compound & symmetry & functional & remark & enthalpy of formation [eV per atom] \\
\hline
CsBaBi & Pnma & r2SCAN+rVV10 & - & -0.93 \\
Au$_3$Mg$_4$Rh & Im$\bar{3}$m, no. 229 & GGA-PBEsol & - & -0.56 \\
chalcopyrite GaLiTe$_2$ & - & r²SCAN & doubtful: it includes the strain energy of another functional's geometry & -0.75 \\
L12 ZrIr3 & Pm-3m & r²SCAN & - & -0.80 \\
InLaLi$_2$Te$_4$ & I$\bar{4}$2m, no. 121 & r2SCAN+rVV10 & - & -1.11 \\
SnZr$_3$ & Pm$\bar{3}$m, no. 221 & r²SCAN & - & -0.39 \\
Cs$_4$O$_4$RbV & I4$_1$/a, no. 88 & r2SCAN+rVV10 & - & -1.83 \\
CuF$_4$Mn & P2$_1$/c, no. 14 & r²SCAN & - & -2.36 \\
NaCuP & P63/mmc & r2SCAN+rVV10 & - & -0.30 \\
CaCuP & P6$_3$/mmc, no. 194 & HSE & - & -0.94 \\
Cl$_{10}$N$_2$Si$_5$Te$_2$ & P1, no. 1 & PBE+D3 & - & -1.03 \\
Co3VSe4 & R3m & r2SCAN+rVV10 & - & -0.45 \\
CaCo2Zn3 & P6/mmm & GGA-PBE & - & -0.10 \\
CsZn2F5 & I41md & GGA-PBE & - & -2.40 \\
FeSe$_4$Zn$_3$ & P$\bar{4}$m2, no. 115 & r²SCAN & - & -0.71 \\
Ni$_2$TaTe$_3$ & P2$_1$/m, no. 11 & r2SCAN+rVV10 & - & -0.38 \\